With r2SCAN meta-GGA, we obtain for U4Ir4TlIn (P4/m) (remark: doubtful) an alloy formation enthalpy from the P4/mbm parent compounds U2Ir2In and U2Ir2Tl of -1.033 meV/atom.